Calculated properties

Crystal	Symmetry	Theory	Result
orthorhombic In₃PAs₂	No. 44	GFN1-xTB (tight binding)	conventional cell volume 330.2 Å³; number of formula units Z 2
Mg6PdIn2	P-62m	r²SCAN	conventional cell volume 189.6 Å³; number of formula units Z 1; volume per atom 21.07 Å³
monoclinic CsHSe	No. 11	PET-OMAD-S (machine-learned potential)	conventional cell volume (Z = 2) 193.7 Å³; volume per atom 32.29 Å³
trigonal MoZrS₂Te₂	No. 156	rVV10	conventional cell volume 147.3 Å³; number of formula units Z 1
rhombohedral SnNaP	No. 160	HSE06+D3	conventional cell volume (hexagonal axes, Z = 3) 215.9 Å³
rhombohedral Pb₄MgS₅	No. 166	PBEsol	conventional cell volume (hexagonal axes) 721.2 Å³; number of atoms in the cell 30; volume per atom 24.04 Å³
orthorhombic VMg₂As₃	No. 36	PBEsol	conventional cell volume 591.5 Å³; number of atoms in the cell 24
monoclinic vanadium diphosphide (VP₂)	No. 12	r²SCAN	conventional cell volume 163.4 Å³; number of formula units Z 4; volume per atom 13.62 Å³
α-cesium tin iodide	-	optB88-vdW	conventional cell volume (5 atoms) 250.6 Å³; volume per atom 50.11 Å³
monoclinic Ni₇PtGe₂Si₆	No. 6	MACE-MPA-0 (machine-learned potential)	conventional cell volume (Z = 1) 206.6 Å³; volume per atom 12.91 Å³
monoclinic sodium pyrosilicate (Na₆Si₂O₇)	No. 12	r²SCAN	conventional cell volume (Z = 6) 1266 Å³
monoclinic Ga₄K₂O₇	No. 15	r2SCAN+rVV10	conventional cell volume 782.6 Å³; number of atoms in the cell 52
monoclinic Mn₄NaO₈	No. 12	r²SCAN	conventional cell volume 323.4 Å³; number of formula units Z 2
tetragonal Sc₂La₂Sb₂P	No. 139	r2SCAN+rVV10	conventional cell volume 386.3 Å³; number of atoms in the cell 14; volume per atom 27.59 Å³
B32 ZnLi	-	LDA	conventional cell volume 211.1 Å³; number of formula units Z 8
tetragonal Ga₅AlCu₂Ni₂Ir₂	No. 107	PBEsol	conventional cell volume (24 atoms) 309.7 Å³
tetragonal Nb₃HfGe₄Sb₃Te	No. 99	r²SCAN	conventional cell volume 236.4 Å³; number of formula units Z 1; volume per atom 19.70 Å³
tetragonal indium vanadate (InVO₄)	No. 88	MACE-MPA-0 (machine-learned potential)	conventional cell volume (Z = 4) 275.0 Å³
KLaTi2O6	Pmm2	MACE-MPA-0 (machine-learned potential)	conventional cell volume (Z = 1) 122.8 Å³
tetragonal diindium pentatelluride (In₂Te₅)	No. 87	r2SCAN+rVV10	conventional cell volume (14 atoms) 482.9 Å³
rhombohedral GaNiSb	No. 166	r²SCAN	conventional cell volume (hexagonal axes) 321.7 Å³; number of formula units Z 6
tetragonal Co₂MoCrTi₄	No. 123	r²SCAN	conventional cell volume 114.7 Å³; number of atoms in the cell 8
orthorhombic Sn₂InPtBa	No. 44	GAM	conventional cell volume 290.4 Å³; number of formula units Z 2; volume per atom 29.04 Å³
NiSi2	Fm-3m	PBEsol	conventional cell volume 156.6 Å³; number of atoms in the cell 12
CsRb2Ag3Sb2	R-3m	r2SCAN+rVV10	conventional cell volume (hexagonal axes) 806.9 Å³; number of atoms in the cell 24
ZrPt2NiSi4	Pm	PET-OMat-S (machine-learned potential)	conventional cell volume (Z = 1) 124.8 Å³
trigonal AgPt₃Ni₂	No. 164	r²SCAN	conventional cell volume (Z = 1) 85.92 Å³; volume per atom 14.32 Å³
rhombohedral Cd₂SeTe	No. 160	PBE	conventional cell volume (hexagonal axes, 12 atoms) 395.0 Å³
cubic tin diselenide (SnSe₂)	No. 227	PBE	conventional cell volume 1354 Å³; number of formula units Z 16
tetragonal CdMg₂N₂	No. 139	PET-OMAD-S (machine-learned potential)	conventional cell volume 128.0 Å³; number of formula units Z 2
orthorhombic MgCa₂Te₃	No. 71	r²SCAN	conventional cell volume (12 atoms) 366.5 Å³
tetragonal Ga₂In₄Sb₃As₃	No. 115	PBEsol	conventional cell volume 352.8 Å³; number of atoms in the cell 12